Calculated properties

## gallium nitride with an amorphous germanium dioxide overlayer
dielectric-dependent PBE0 results
remark: a learned potential made the glass
computed forbidden gap width of the dielectric: 6.645 eV

## gallium nitride with an amorphous Ti₀.₆B₀.₄O₁.₈ overlayer
dielectric-dependent PBE0 results
remark: a learned potential made the glass
computed forbidden gap width of the dielectric: 5.638 eV

## amorphous B0.5Sc0.5O1.29N0.14 on 4H-SiC
dielectric-dependent PBE0 results
remark: a learned potential made the glass
computed forbidden gap width of the dielectric: 6.598 eV

## 4H-SiC with an amorphous Al₀.₈Er₀.₂O₁.₅ overlayer
dielectric-dependent PBE0 results
remark: a learned potential made the glass; 4f levels left out
computed forbidden gap width of the dielectric: 6.825 eV

## indium arsenide with an amorphous Si₀.₆Al₀.₄O₁.₈ overlayer
dielectric-dependent PBE0 results
remark: a learned potential made the glass; this method failed its lab check
computed forbidden gap width of the dielectric: 8.708 eV

## amorphous La2Si2O7 on 4H-SiC
dielectric-dependent PBE0 results
remark: a learned potential made the glass
computed forbidden gap width of the dielectric: 6.75 eV

## gallium nitride with an amorphous Ti₀.₈Al₀.₂O₁.₃₈N₀.₃₅ overlayer
dielectric-dependent PBE0 results
remark: a learned potential made the glass
computed forbidden gap width of the dielectric: 3.684 eV

## gallium nitride with an amorphous Ga₀.₉Hf₀.₁O₁.₅₅ overlayer
dielectric-dependent PBE0 results
remark: a learned potential made the glass
computed forbidden gap width of the dielectric: 4.872 eV

## 4H-SiC with an amorphous Ge₀.₉Al₀.₁O₁.₉₅ overlayer
dielectric-dependent PBE0 results
remark: a learned potential made the glass
computed forbidden gap width of the dielectric: 6.755 eV

## molybdenum disulfide monolayer with an amorphous Nb₀.₉Si₀.₁O₂.₄₅ overlayer
dielectric-dependent PBE0 results
remark: a learned potential made the glass; this method failed its lab check
computed forbidden gap width of the dielectric: 5.220 eV